| formula | symmetry | theory | result |
|---|---|---|---|
| YZr2N3 | I4/mmm | DFT-r2SCAN | shear modulus 159 GPa; Young's modulus 386 GPa |
| LaBiSe | I4/mmm | r2SCAN+rVV10 | shear modulus 39.5 GPa; Young's modulus 98.5 GPa; Poisson ratio 0.25; density 8.05 g/cm³; hydrostatic bulk modulus 63.7 GPa; universal anisotropy index 0.68 |
| BaAuInGa2 intermetallic | No. 44 | DFT-r2SCAN | shear modulus 28.7 GPa; Young's modulus 73.9 GPa; Poisson ratio 0.29; density 8.04 g/cm³; hydrostatic bulk modulus 58.3 GPa; universal anisotropy index 0.41 |
| SrFeF4 (strontium iron fluoride) | No. 140 | r2SCAN+U | shear modulus 26.1 GPa; Young's modulus 69.6 GPa; Poisson ratio 0.33; density 4.12 g/cm³; hydrostatic bulk modulus 68.3 GPa; universal anisotropy index 0.23 |
| MgWN2 (magnesium tungsten nitride) | No. 160 | r2SCAN+rVV10 | shear modulus 206 GPa; Young's modulus 497 GPa |
| Th2RuAl3 intermetallic | No. 194 | DFT-r2SCAN | shear modulus 47 GPa; Young's modulus 123 GPa |
| LiEuH3 | Pm-3m | DFT-r2SCAN | shear modulus 52.5 GPa; Young's modulus 116 GPa; Poisson ratio 0.10; density 5.22 g/cm³; hydrostatic bulk modulus 48.7 GPa; universal anisotropy index 0.00 |
| KPd2InGe (potassium palladium indium germanide) | No. 129 | r2SCAN+rVV10 | shear modulus 16 GPa; Young's modulus 43 GPa |
| Cu2Nb8O21 (copper niobium oxide) | No. 12 | DFT-r2SCAN | shear modulus 86.9 GPa; Young's modulus 231 GPa; Poisson ratio 0.33; density 5.87 g/cm³; hydrostatic bulk modulus 224 GPa; universal anisotropy index 0.56 |
| Ag2MgMnO4 | P2/c | DFT-r2SCAN | shear modulus 47 GPa; Young's modulus 127 GPa |
| Ba2ErCu3O6 | P4/mmm | DFT-r2SCAN | shear modulus 48.3 GPa; Young's modulus 126 GPa; Poisson ratio 0.30; density 6.93 g/cm³; hydrostatic bulk modulus 96.7 GPa; universal anisotropy index 1.7 |
| Cu2CoGa intermetallic | No. 123 | DFT-r2SCAN | shear modulus 61.3 GPa; Young's modulus 163 GPa; Poisson ratio 0.33; density 8.83 g/cm³; hydrostatic bulk modulus 158 GPa; universal anisotropy index 1.8 |